compound; space group; functional; result
TlNpSnCl₆; P3̄1c; r2SCAN+rVV10; "unit cell volume 593.8 Å³; number of formula units Z 2"
MgS; P6₃mc; PBE; "cell volume V 184.5 Å³; number of atoms in the cell 8"